First-principles data

1. MgSi2B2O8 in Pnma: r²SCAN volume of the conventional unit cell (52 atoms) 508.6 Å³, volume per atom 9.780 Å³
2. BiKO2 in C2/c: LDA (remark: doubtful: it relaxed to a cell whose proportions differ from the given one's by over 8%) volume of the conventional unit cell 275.7 Å³, number of formula units Z 4
3. Cr11Rb8Cs2Te16 in Cm: r²SCAN volume of the conventional unit cell (74 atoms) 2685 Å³
4. half-Heusler NiMnSb in F-43m: GGA-PBE volume of the conventional unit cell (12 atoms) 206.3 Å³
5. YK2O6Br in Fm-3m: MACE-MPA-0 (machine-learned potential) volume of the conventional unit cell (40 atoms) 547.4 Å³
6. IrCs2Cl4IBr in I4mm: r²SCAN volume of the conventional unit cell (Z = 2) 584.6 Å³
7. YCuW2O8 in P-1: r²SCAN volume of the conventional unit cell (12 atoms) 154.8 Å³
8. Zn2CdBeS4 in R3m: MACE-MPA-0 (machine-learned potential) volume of the conventional unit cell (hexagonal axes) 482.8 Å³, number of atoms in the cell 24
9. MoVO2 in R-3m: SevenNet-l3i5 (machine-learned potential) volume of the conventional unit cell (hexagonal axes) 127.3 Å³, number of atoms in the cell 12, volume per atom 10.61 Å³
10. ZnMg6O7 in C2/m: SevenNet-l3i5 (machine-learned potential) volume of the conventional unit cell (28 atoms) 272.2 Å³, volume per atom 9.720 Å³
11. Hg3ZnSe4 in I-42m: Stillinger-Weber (force field) volume of the conventional unit cell 427.5 Å³, number of atoms in the cell 16, volume per atom 26.72 Å³
12. Fe2Ga2Ge in C2/m: HSE (remark: not the ground state) volume of the conventional unit cell 156.8 Å³, number of formula units Z 2, volume per atom 15.68 Å³